Computed values

Hg$_4$ZnSeTe$_4$ in Cm; PBEsol; bulk modulus K 45 GPa
Ti$_4$GaC$_2$P in P$\bar{6}$m2; r²SCAN; bare plasma frequency ω$_{pl}$ 3.96 eV; rms electron group velocity at E$_F$ 3.91 ×10⁵ m/s; ρλ 12.8 ×10⁻¹⁶ Ω m²; minimum unscreened plasma frequency 2.66 eV; largest intraband plasma frequency 4.48 eV; product of bulk resistivity and mean free path (ρ$_{0λ}$) along the optimal axis 10.3 ×10⁻¹⁶ Ω m²
Pd$_4$SnSi$_3$ in Pm; r²SCAN; real part ε$_1$ of the complex permittivity for 633 nm light 3.3; imaginary permittivity ε″ at 633 nm 21
Ca$_3$SiO$_4$Cl$_2$ in P2$_1$/c; r²SCAN; convex hull distance ΔE$_{hull}$ 9 meV per atom; E$_{coh}$ per atom 5.64 eV/atom; density ρ 2.86 g/cm^3
orthorhombic YF3 in Pnma, F vacancy, site 8d at 0.17 0.56 0.88; HSE06 (remark: further charges may be stable); spectral width of the emission at T = 300 K (h⁺ capture, initial q = 0) 0.78 eV
CsCaBiCl$_6$ in P312; r²SCAN + SOC; magnitude of the valence-band spin splitting 14 meV; spin-orbit-induced spin splitting in the conduction band 220 meV
α-Na$_2$MgPb; HSE06 + SOC; Seebeck coefficient S$_a$ of the undoped material at 300 K 11 uV/K; Seebeck coefficient S$_a$ of the undoped material at 600 K 10 uV/K; Seebeck coefficient S$_a$ of the undoped material at 900 K -1 uV/K; Seebeck tensor component S$_{cc}$ at 300 K without doping -64 uV/K; Seebeck tensor component S$_{cc}$ at 600 K without doping -129 uV/K; Seebeck tensor component S$_{cc}$ at 900 K without doping -177 uV/K
SrCo$_2$(PO$_4$)$_2$ in P$\bar{1}$; r²SCAN+U; mean atomic volume 11.8 Å3/atom
Ba$_3$Mn$_2$ScO$_9$ in P6$_3$/mmc, calculated at 600 K; r²SCAN+U; third- to second-order force ratio F$_3$/F$_2$ in percent at classical thermal displacements 24; Γ$_{4ph}$ as a percentage of Γ$_{total}$ for heat-carrying phonons 9; coherence contribution to lattice thermal conductivity in percent 22
In$_2$V$_2$O$_7$ in C2/m, start: r²SCAN; spin-polarised G0W0 from r²SCAN (with r²SCAN+U's spin-orbit coupling added); conduction band edge spin splitting (r2SCAN+G0W0 with SOC) 0.45 eV; spin-orbit-corrected offset of the lowest empty d level above E$_C$ in single-shot GW starting from r2SCAN 0.00 eV
CaMg5Se6 in C2/m; r²SCAN; electron–LO-phonon coupling constant α$_e$ 1.40; electron polaron binding energy 52 meV; electron polaron effective mass 0.47 m_e; Fröhlich coupling constant α for holes 2.19; binding energy E$_{pol}$ of a hole polaron 82 meV
SnSi$_3$O$_8$ in Immm; r²SCAN; density ρ 5.171 g/cm^3; avg. NN distance r$_{NN}$ 1.797 Å; lattice constant a 5.635 Å; lattice parameter b 6.039 Å; lattice constant c 6.246 Å; average of the 6 shortest interatomic distances from the Si site 1.813 Å